compound & space group & method & distance from aluminum to the closest atom in its first coordination shell [angstrom] & maximum first-shell bond length around aluminum [angstrom] \\
\hline
monoclinic Al3Ni & C2/m & DFT-r2SCAN & 2.547 & 2.801 \\